r2SCAN gives dolomite-type BaTi(BO₃)₂ a r2SCAN-calculated ε_inf of 3.82. r2SCAN gives Bi₂OS₂ (P4/nmm) a r2SCAN-calculated ε_inf of 13.52.